Calculated properties

PBE+D3(BJ) gives CuAu-I ordered GaInAs₂ a cell volume of 102.7 Å³ and a number of formula units Z of 1.
DFT-PBE gives Cr₂ThGe₂C (space group #123) a cell volume of 89.94 Å³ and a number of atoms in the cell of 6.